2H-WS$_{2}$, S-site H by DD-RSH-CAM -> no-phonon line energy for hole trapping by the defect in charge state -1 1.10 eV, Franck–Condon relaxation energy on hole trapping by the -1 charge state 0.19 eV, ⟨ħω⟩ (h⁺ capture, initial q = -1) 78 meV, classical energy barrier for hole capture by multiphonon emission at charge -1 1.07 eV, emission peak energy for radiative hole capture in charge state -1 0.90 eV, photoluminescence linewidth at 300 K for recombination of a valence-band hole with the defect in charge state -1 0.30 eV
CaRhBi$_{2}$ (P4/nmm) by DFT (r2SCAN) (remark: the magnetic order is undecided) -> maximum local magnetic moment 0.35 μB, μ$_{0M}$ 0.04 T, abs((N_↑ − N_↓)/(N_↑ + N_↓)) at E$_{F}$ 11 %, E(lowest non-FM order) − E(FM) 0.0 meV per magnetic atom
VMn4Ga3 (P4/mmm) by DFT (r2SCAN) -> average V Bader charge 0.61 e, average Mn Bader charge 0.15 e, average Ga Bader charge -0.40 e
orthorhombic BCuIr$_2$ (Cmcm) by DFT (r2SCAN) -> reflectivity for light of wavelength 450 nm 52 %, reflectivity for light of wavelength 550 nm 51 %, reflectivity for light of wavelength 633 nm 52 %, reflectivity for light of wavelength 650 nm 52 %
BaMgCo2F8 (P-1) by r2SCAN+U -> electric field gradient (EFG) V$_{zz}$ at barium nuclei 18.4 ×10²¹ V/m², Ba quadrupolar asymmetry parameter η$_{Q}$ 0.74, abs(C$_{Q}$) for Ba 105 MHz, highest pure quadrupole resonance frequency of barium 57.3 MHz, electric field gradient (EFG) V$_{zz}$ at magnesium nuclei 1.13 ×10²¹ V/m², Mg quadrupolar asymmetry parameter η$_{Q}$ 0.92
monoclinic HfO$_{2}$, complex of a Li interstitial defect and Hf-site La by hybrid DFT (HSE06) -> (2+/+) level relative to the valence band maximum 0.17 eV, (2+/+) level's depth below the conduction band minimum 5.52 eV, (+/0) level relative to the valence band maximum 0.62 eV, (+/0) level's depth below the conduction band minimum 5.06 eV
Nd7Ni6In2Sn (Amm2) by DFT (r2SCAN) -> compression modulus 68 GPa
Ag$_{3}$Sc$_{3}$TiSe$_{8}$ (R-3m) by DFT (r2SCAN) -> electric field gradient (EFG) V$_{zz}$ at silver nuclei -2.06 ×10²¹ V/m², Ag quadrupolar asymmetry parameter η$_{Q}$ 0.34, electric field gradient (EFG) V$_{zz}$ at scandium nuclei 0.156 ×10²¹ V/m², Sc quadrupolar asymmetry parameter η$_{Q}$ 0.69, abs(C$_{Q}$) for Sc 0.832 MHz, highest pure quadrupole resonance frequency of scandium 0.169 MHz
Mg3IrCu2 (P-3m1), Fe substituting for Cu (site 3 of 3), 1 in 12 by SevenNet-l3i5 (machine-learned potential) -> substitution energy 0.9 eV
Rb2HgZn3F12 (P21/m) by DFT (r2SCAN) -> DOS at the Fermi level 0.29 per eV per atom
Ta4Nb2C5N (Cm) by DFT-PBEsol -> mean density of states in a window of roughly ±0.4 eV centred on E$_{F}$ 0.676 states/eV per atom, Hill-averaged shear modulus G$_{H}$ 155.5 GPa, Hill-averaged Young's modulus 399.4 GPa, maximum zone-centre vibrational frequency of the computational cell 587.9 1/cm, mixing energy relative to Ta$_{2}$NbN$_{3}$ and Ta$_{2}$NbC$_{3}$ in the Amm2 structure -8.192 meV per atom, ν$_{VRH}$ 0.284
ZnV$_{4}$N$_{3}$ (P-6m2) by DFT (r2SCAN) -> magnetization M 0.0 μ_B/atom
Ag$_{2}$ZnSiO$_{4}$ (Pc) by ensemble Monte Carlo (on r2SCAN's valleys corrected by HSE06) -> peak drift velocity v$_{p}$ of electrons 2.21 10⁷ cm/s, average carrier energy for electrons under a 100 kV/cm applied field 0.055 eV, average electron velocity over the first 50 nm at 100 kV/cm 0.82 10⁷ cm/s, electron drift velocity at 100 kV/cm 0.86 10⁷ cm/s
Mn2FeAlC (P4/mmm) by DFT (r2SCAN) -> fractional change in magnetic moment per fractional change in volume 0.95, bulk modulus −V(∂P/∂V) 135 GPa
Ba$_{2}$SrO$_{3}$ (Fddd), O-site N (site 1 of 2), sublattice concentration 1/12 by DFT (r2SCAN) -> theoretical max. energy gap near E$_{F}$ 1.288 eV, theoretical gap between the highest occupied and lowest unoccupied levels 1.288 eV
C$_{10}$H$_{11}$ClO$_{4}$S (P2$_{1}$) by r2SCAN+rVV10 -> electric field gradient (EFG) V$_{zz}$ at sulfur nuclei 7.99 ×10²¹ V/m², S quadrupolar asymmetry parameter η$_{Q}$ 0.13, abs(C$_{Q}$) for S 13.4 MHz, highest pure quadrupole resonance frequency of sulfur 6.72 MHz, electric field gradient (EFG) V$_{zz}$ at chlorine nuclei 36.3 ×10²¹ V/m², Cl quadrupolar asymmetry parameter η$_{Q}$ 0.00
CeBiPuO$_{2}$ (I4mm) by DFT (r2SCAN) -> average Ce Bader charge 1.96 e, average Bi Bader charge -1.19 e, average Pu Bader charge 1.88 e, average O Bader charge -1.32 e
Mo$_{2}$Pt$_{2}$S$_{5}$Te$_{3}$ (P3m1) by DFT (LDA) -> mean density of states in a window of roughly ±0.4 eV centred on E$_{F}$ 0.461 states/eV per atom
Y$_{3}$Pd$_{3}$Ag$_{2}$ (P6$_{3}$/mcm) by DFT (r2SCAN) -> DOS at the Fermi level 0.66 per eV per atom
Li3MnV(PO4)2F2 (P-1) by r2SCAN+U -> electron effective mass along the a axis 1.8 m_0
Ge2Te2S (Cmc21) by MACE-MPA-0 (machine-learned potential) -> lowest zone-center optical phonon frequency (negative if imaginary) 27.92 1/cm
Cs$_{2}$H$_{6}$TeO$_{6}$Cl$_{2}$ (P2$_{1}$/c) by DFT (r2SCAN) -> Bader volume averaged over Cs sites 36.5 Å³, Bader volume averaged over H sites 2.1 Å³, Bader volume averaged over Te sites 8.5 Å³, Bader volume averaged over Cl sites 33.6 Å³, Bader volume averaged over O sites 17.4 Å³
Ba2TiSnO6 (Fm-3m), N on O's site by r2SCAN with HSE06 band edges -> emission bandwidth at 300 K for electron capture by a center of charge 0 0.64 eV
Ba5Cu2In (I4/mcm) by DFT (r2SCAN) -> plasma frequency 1.69 eV, RMS Fermi velocity 2.22 ×10⁵ m/s, ρλ 41.5 ×10⁻¹⁶ Ω m², minimum unscreened plasma frequency 1.52 eV, maximum plasma frequency 1.77 eV, resistivity scaling figure of merit ρλ for the best axis 37.9 ×10⁻¹⁶ Ω m²